Computed values

Calculations on a (010) slab of GeSe$_{2}$ (germanium diselenide) (Fdd2, No. 43) (terminated by Ge over Se, from the bulk band edges) with r2SCAN+rVV10 yield an E$_{vac}$ − E$_{VBM}$ of 5.82 eV.

With DFT-HSE06, we obtain for a (110) slab of ZnSr$_{2}$Ge$_{2}$O$_{7}$ (P-42$_{1}$m, No. 113) (terminated by GeO over 2 O, from the bulk band edges) an E$_{vac}$ − E$_{VBM}$ of 7.60 eV.